Computed values

r2SCAN+rVV10 run on Ag2 Br3 Fr1 (Cmcm, no. 63) finished: Fr-site Vzz = 13.6 ×10²¹ V/m², (Vxx − Vyy)/Vzz at the Fr site = 0.60, Ag-site Vzz = -4.87 ×10²¹ V/m², (Vxx − Vyy)/Vzz at the Ag site = 0.66
r²SCAN run on Cs2YZn3F12 (R-3m) finished: Cs-site Vzz = -1.11 ×10²¹ V/m², (Vxx − Vyy)/Vzz at the Cs site = 0.00, Cs quadrupolar coupling constant CQ (absolute value) = 0.092 MHz, highest pure quadrupole resonance frequency of cesium = 0.020 MHz, Y-site Vzz = 6.41 ×10²¹ V/m², (Vxx − Vyy)/Vzz at the Y site = 0.00
r²SCAN run on Ba1 O6 Rh1 Ru1 (P312, no. 149) finished: Ba-site Vzz = -4.90 ×10²¹ V/m², (Vxx − Vyy)/Vzz at the Ba site = 0.00, Ba quadrupolar coupling constant CQ (absolute value) = 28.0 MHz, highest pure quadrupole resonance frequency of barium = 14.0 MHz, Rh-site Vzz = -10.2 ×10²¹ V/m², (Vxx − Vyy)/Vzz at the Rh site = 0.00
r2SCAN+rVV10 run on As1 Bi1 Y2 (P6_3/mmc, no. 194) finished: As-site Vzz = -0.40 ×10²¹ V/m², (Vxx − Vyy)/Vzz at the As site = 0.00, As quadrupolar coupling constant CQ (absolute value) = 2.97 MHz, highest pure quadrupole resonance frequency of arsenic = 1.49 MHz
r²SCAN run on Y2CuAu3 (P4mm) finished: Cu-site Vzz = -1.02 ×10²¹ V/m², (Vxx − Vyy)/Vzz at the Cu site = 0.00, Cu quadrupolar coupling constant CQ (absolute value) = 5.40 MHz, highest pure quadrupole resonance frequency of copper = 2.70 MHz
r²SCAN run on Ni2 Sc3 Zn9 (Immm, no. 71) finished: Ni-site Vzz = 1.66 ×10²¹ V/m², (Vxx − Vyy)/Vzz at the Ni site = 0.11, Ni quadrupolar coupling constant CQ (absolute value) = 6.49 MHz, highest pure quadrupole resonance frequency of nickel = 3.25 MHz
r²SCAN run on Ag1 Al2 In1 Sc4 (R-3m, no. 166) finished: Al-site Vzz = 0.22 ×10²¹ V/m², (Vxx − Vyy)/Vzz at the Al site = 0.00, Al quadrupolar coupling constant CQ (absolute value) = 0.790 MHz, highest pure quadrupole resonance frequency of aluminum = 0.237 MHz
r²SCAN run on Ni2 Pt5 Si1 (Pbam, no. 55) finished: Ni-site Vzz = -4.88 ×10²¹ V/m², (Vxx − Vyy)/Vzz at the Ni site = 0.04, Ni quadrupolar coupling constant CQ (absolute value) = 19.1 MHz, highest pure quadrupole resonance frequency of nickel = 9.56 MHz, Si-site Vzz = 3.15 ×10²¹ V/m², (Vxx − Vyy)/Vzz at the Si site = 0.38
r²SCAN run on B2 Cs1 H8 Na1 (R-3m, no. 166) finished: Cs-site Vzz = -5.39 ×10²¹ V/m², (Vxx − Vyy)/Vzz at the Cs site = 0.00, Cs quadrupolar coupling constant CQ (absolute value) = 0.447 MHz, highest pure quadrupole resonance frequency of cesium = 0.096 MHz, Na-site Vzz = 0.054 ×10²¹ V/m², (Vxx − Vyy)/Vzz at the Na site = 0.00
r²SCAN run on RaCu2O2 (I41/amd) finished: Ra-site Vzz = -13.3 ×10²¹ V/m², (Vxx − Vyy)/Vzz at the Ra site = 0.00, Cu-site Vzz = -9.86 ×10²¹ V/m², (Vxx − Vyy)/Vzz at the Cu site = 0.50, Cu quadrupolar coupling constant CQ (absolute value) = 52.5 MHz, highest pure quadrupole resonance frequency of copper = 27.3 MHz
r2SCAN+rVV10 run on SrAu3Sb (Cmcm) finished: Sr-site Vzz = -1.57 ×10²¹ V/m², (Vxx − Vyy)/Vzz at the Sr site = 0.06, Sr quadrupolar coupling constant CQ (absolute value) = 11.6 MHz, highest pure quadrupole resonance frequency of strontium = 1.93 MHz, Sb-site Vzz = 4.08 ×10²¹ V/m², (Vxx − Vyy)/Vzz at the Sb site = 0.37
r²SCAN run on Mg3 Pt4 Si2 (C2/m, no. 12) finished: Si-site Vzz = 3.23 ×10²¹ V/m², (Vxx − Vyy)/Vzz at the Si site = 0.82
r2SCAN+rVV10 run on As1 Br1 Cs4 (C2/c, no. 15) finished: As-site Vzz = 9.03 ×10²¹ V/m², (Vxx − Vyy)/Vzz at the As site = 0.23, As quadrupolar coupling constant CQ (absolute value) = 67.9 MHz, highest pure quadrupole resonance frequency of arsenic = 34.3 MHz, Br-site Vzz = -4.00 ×10²¹ V/m², (Vxx − Vyy)/Vzz at the Br site = 0.27
r2SCAN+rVV10 run on C12H34Cl2N4O2P2Pt (P-1, no. 2) finished: P-site Vzz = -5.37 ×10²¹ V/m², (Vxx − Vyy)/Vzz at the P site = 0.09, O-site Vzz = -13.9 ×10²¹ V/m², (Vxx − Vyy)/Vzz at the O site = 0.81, O quadrupolar coupling constant CQ (absolute value) = 8.60 MHz, highest pure quadrupole resonance frequency of oxygen = 2.35 MHz
r2SCAN+rVV10 run on Br3 I5 Rb8 (R-3m, no. 166) finished: Br-site Vzz = 1.01 ×10²¹ V/m², (Vxx − Vyy)/Vzz at the Br site = 0.90, Br quadrupolar coupling constant CQ (absolute value) = 7.56 MHz, highest pure quadrupole resonance frequency of bromine = 4.26 MHz
r²SCAN run on Hf1 Ni1 P1 (P6_3/mmc, no. 194) finished: Hf-site Vzz = 1.84 ×10²¹ V/m², (Vxx − Vyy)/Vzz at the Hf site = 0.00, Hf quadrupolar coupling constant CQ (absolute value) = 150 MHz, highest pure quadrupole resonance frequency of hafnium = 32.0 MHz, Ni-site Vzz = -0.65 ×10²¹ V/m², (Vxx − Vyy)/Vzz at the Ni site = 0.00
r²SCAN run on Ca1 Sc1 Si2 (Amm2, no. 38) finished: Ca-site Vzz = 0.63 ×10²¹ V/m², (Vxx − Vyy)/Vzz at the Ca site = 0.23, Ca quadrupolar coupling constant CQ (absolute value) = 0.623 MHz, highest pure quadrupole resonance frequency of calcium = 0.133 MHz, Sc-site Vzz = 0.92 ×10²¹ V/m², (Vxx − Vyy)/Vzz at the Sc site = 0.62
r²SCAN run on Ga1 Ir2 Sr2 (C2/c, no. 15) finished: Sr-site Vzz = 9.74 ×10²¹ V/m², (Vxx − Vyy)/Vzz at the Sr site = 0.81, Sr quadrupolar coupling constant CQ (absolute value) = 71.8 MHz, highest pure quadrupole resonance frequency of strontium = 11.3 MHz, Ga-site Vzz = -8.75 ×10²¹ V/m², (Vxx − Vyy)/Vzz at the Ga site = 0.71
r2SCAN+U run on KCr(C2O4)2·2H2O (C2/m, no. 12) finished: C-site Vzz = 3.46 ×10²¹ V/m², (Vxx − Vyy)/Vzz at the C site = 0.66
r²SCAN run on Nb2VIr (Ama2) finished: V-site Vzz = 0.72 ×10²¹ V/m², (Vxx − Vyy)/Vzz at the V site = 0.72, V quadrupolar coupling constant CQ (absolute value) = 0.900 MHz, highest pure quadrupole resonance frequency of vanadium = 0.182 MHz
r²SCAN run on Au1 Ni1 Sn2 (Pmmn, no. 59) finished: Ni-site Vzz = 1.50 ×10²¹ V/m², (Vxx − Vyy)/Vzz at the Ni site = 0.81, Ni quadrupolar coupling constant CQ (absolute value) = 5.89 MHz, highest pure quadrupole resonance frequency of nickel = 3.25 MHz
r2SCAN+rVV10 run on Cs2MnNbSe4 (Fddd) finished: Cs-site Vzz = -2.13 ×10²¹ V/m², (Vxx − Vyy)/Vzz at the Cs site = 0.70, Cs quadrupolar coupling constant CQ (absolute value) = 0.177 MHz, highest pure quadrupole resonance frequency of cesium = 0.036 MHz, Mn-site Vzz = -4.11 ×10²¹ V/m², (Vxx − Vyy)/Vzz at the Mn site = 0.07
r²SCAN run on Au2 Nb1 Ta1 (Cmm2, no. 35) finished: Ta-site Vzz = -5.51 ×10²¹ V/m², Ta quadrupolar coupling constant CQ (absolute value) = 422 MHz, highest pure quadrupole resonance frequency of tantalum = 88.5 MHz, Nb-site Vzz = 2.77 ×10²¹ V/m²
r2SCAN+rVV10 run on Br3 Cl1 Pb1 Rb2 (Immm, no. 71) finished: Rb-site Vzz = -1.98 ×10²¹ V/m², (Vxx − Vyy)/Vzz at the Rb site = 0.20, Rb quadrupolar coupling constant CQ (absolute value) = 6.39 MHz, highest pure quadrupole resonance frequency of rubidium = 3.21 MHz, Pb-site Vzz = -6.26 ×10²¹ V/m², (Vxx − Vyy)/Vzz at the Pb site = 0.72
r2SCAN+rVV10 run on Ac3 Cl3 N2 (Cmcm, no. 63) finished: N-site Vzz = 0.94 ×10²¹ V/m², (Vxx − Vyy)/Vzz at the N site = 0.62, N quadrupolar coupling constant CQ (absolute value) = 0.463 MHz, highest pure quadrupole resonance frequency of nitrogen = 0.419 MHz
r²SCAN run on YZnGa (Imm2) finished: Zn-site Vzz = 5.35 ×10²¹ V/m², (Vxx − Vyy)/Vzz at the Zn site = 0.01, Zn quadrupolar coupling constant CQ (absolute value) = 15.8 MHz, highest pure quadrupole resonance frequency of zinc = 4.73 MHz, Ga-site Vzz = 7.18 ×10²¹ V/m², (Vxx − Vyy)/Vzz at the Ga site = 0.02
r²SCAN run on Fe1 Ir3 Zn2 (Cmmm, no. 65) finished: Fe-site Vzz = 0.10 ×10²¹ V/m²
r2SCAN+rVV10 run on Ba1 Rb2 Se4 Sn1 (I-42m, no. 121) finished: Rb-site Vzz = -6.29 ×10²¹ V/m², (Vxx − Vyy)/Vzz at the Rb site = 0.20, Rb quadrupolar coupling constant CQ (absolute value) = 20.3 MHz, highest pure quadrupole resonance frequency of rubidium = 10.2 MHz, Ba-site Vzz = -14.0 ×10²¹ V/m², (Vxx − Vyy)/Vzz at the Ba site = 0.00
r²SCAN run on RhPd2Al4 (Cmmm) finished: Pd-site Vzz = 5.05 ×10²¹ V/m², (Vxx − Vyy)/Vzz at the Pd site = 0.39, Pd quadrupolar coupling constant CQ (absolute value) = 80.5 MHz, highest pure quadrupole resonance frequency of palladium = 23.5 MHz
r²SCAN run on Sc2PtSn (P21/m) finished: Sn-site Vzz = 12.4 ×10²¹ V/m², (Vxx − Vyy)/Vzz at the Sn site = 0.19
r2SCAN+rVV10 run on Gd1 I6 Y1 (C2, no. 5) finished: Gd-site Vzz = 0.125 ×10²¹ V/m², (Vxx − Vyy)/Vzz at the Gd site = 0.61, Gd quadrupolar coupling constant CQ (absolute value) = 3.83 MHz, highest pure quadrupole resonance frequency of gadolinium = 2.03 MHz, Y-site Vzz = -0.30 ×10²¹ V/m², (Vxx − Vyy)/Vzz at the Y site = 0.13
r²SCAN run on Mn1 Mo5 Rh6 (Cmmm, no. 65) finished: Mn-site Vzz = 1.22 ×10²¹ V/m², (Vxx − Vyy)/Vzz at the Mn site = 0.50, Mn quadrupolar coupling constant CQ (absolute value) = 9.71 MHz, highest pure quadrupole resonance frequency of manganese = 2.79 MHz